First-principles data

Q: What does r2SCAN+rVV10 give for trigonal SrK2O2 (P-3m1)?
A: The unit-cell volume (5 atoms) is 97.30 Å³.

Task: estimate the r²SCAN result for MgRePd6 (I4mm).
Answer: unit-cell volume (Z = 2) 239.5 Å³

Q: What does PET-OMat-S (machine-learned potential) give for monoclinic NiPtFe4 (P2/m)?
A: The unit-cell volume is 74.07 Å³ and the number of atoms in the cell is 6.

Q: What does MACE-MPA-0+D3(BJ) (machine-learned potential) give for triclinic Sn2Ag4Se3STe2 (P1)?
A: The unit-cell volume is 340.2 Å³ and the number of formula units Z is 1.

Task: estimate the HSEsol result for tetragonal IrLaMgGe2 (I-4m2).
Answer: unit-cell volume 190.6 Å³ and number of atoms in the cell 10

Q: What does r²SCAN give for tetragonal In5Ag (I4/mcm)?
A: The unit-cell volume is 597.3 Å³ and the number of formula units Z is 4.

Q: What does PET-OMAD-S (machine-learned potential) give for TaZr2C2N (P3m1)?
A: The unit-cell volume (6 atoms) is 70.94 Å³.

Task: estimate the MACE-MPA-0 (machine-learned potential) result for K3NaS2O8 (P-3m1).
Answer: unit-cell volume 218.6 Å³ and number of formula units Z 1

Q: What does GFN1-xTB (tight binding) give for trigonal In6P5As (P3m1)?
A: The unit-cell volume is 322.1 Å³, the number of atoms in the cell is 12 and the volume per atom is 26.84 Å³.

Q: What does r2SCAN+U give for cubic Ni4Cu3YO12 (Im-3)?
A: The unit-cell volume (40 atoms) is 370.8 Å³.

Task: estimate the EAM (force field) result for tetragonal AlNi8 (I4/mmm).
Answer: unit-cell volume 197.0 Å³, number of atoms in the cell 18 and volume per atom 10.94 Å³

Q: What does r2SCAN+rVV10 give for monoclinic Ca3PBr3 (P21/m)?
A: The unit-cell volume is 406.7 Å³ and the number of formula units Z is 2.

Task: estimate the r2SCAN+U result for cubic MoOsBa2O6 (Fm-3m).
Answer: unit-cell volume (Z = 4) 538.4 Å³

Task: estimate the SevenNet-l3i5 (machine-learned potential) result for Fe2IrRh3Pt3 (Cm) (remark: not the ground state).
Answer: unit-cell volume 257.4 Å³, number of atoms in the cell 18 and volume per atom 14.30 Å³

Q: What does GGA-PBEsol give for tetragonal SiAl7 (P4/mmm)?
A: The unit-cell volume (Z = 1) is 127.0 Å³.

Task: estimate the GGA-PBEsol result for tetragonal Co2NpSi2 (I4/mmm) (remark: not the ground state).
Answer: unit-cell volume (10 atoms) 140.8 Å³ and volume per atom 14.08 Å³

Task: estimate the MACE-MPA-0 (machine-learned potential) result for orthorhombic Al3BN3Sb (Amm2).
Answer: unit-cell volume 217.6 Å³ and number of formula units Z 2

Task: estimate the r2SCAN+rVV10 result for triclinic Mg3O5Te (P-1).
Answer: unit-cell volume 833.8 Å³, number of formula units Z 8 and volume per atom 11.58 Å³

Task: estimate the LDA result for orthorhombic CaBa3Se4 (Cmmm).
Answer: unit-cell volume 505.9 Å³ and number of formula units Z 2

Q: What does HSE06 give for monoclinic Cd3PbSe4 (Cm)?
A: The unit-cell volume (Z = 2) is 477.9 Å³.

Q: What does r²SCAN give for hexagonal GaY4N3 (P63/mmc)?
A: The unit-cell volume (Z = 2) is 275.0 Å³.

Q: What does r²SCAN give for SrAg2F6 (P21/m)?
A: The unit-cell volume (18 atoms) is 266.8 Å³.

Task: estimate the RPBE+D3 result for zinc-blende AlAs (F-43m).
Answer: unit-cell volume 185.8 Å³, number of formula units Z 4 and volume per atom 23.22 Å³

Q: What does GGA-PBEsol give for hexagonal ZnMgSe2 (P-6m2)?
A: The unit-cell volume is 92.79 Å³, the number of formula units Z is 1 and the volume per atom is 23.20 Å³.